compound & symmetry & theory & remark & electron band mass [m₀] \\
\hline
Ba2ThHfO6 & I4/m & DFT-r2SCAN & - & 0.89 \\
Be4CdS5 & P3m1 & DFT-HSE06 & - & 0.99 \\
CsIO3 & R3m & DFT-r2SCAN & - & 0.70 \\
SrInAs & P3m1 & WC & - & 0.20 \\
Sc5GaN6 & C2/m & MS1 & doubtful & 0.33 \\
Li2CuSb & F-43m & DFT-r2SCAN & - & 0.48 \\
BaPbO2 & P4/mmm & DFT-HSE06 & - & 0.21 \\
CsLiSiAs2 & Cmme & r2SCAN+rVV10 & - & 0.54 \\
Ge2SSe3 & Cm & HSE06+D3(BJ) & - & 0.46 \\
SbAs3Se6 & P21/m & rev-vdW-DF2 & - & 0.20 \\
RbCuC2 & P42/mmc & DFT-r2SCAN & - & 0.45 \\
CdHgZn6Se8 & Cm & DFT-r2SCAN & - & 0.10 \\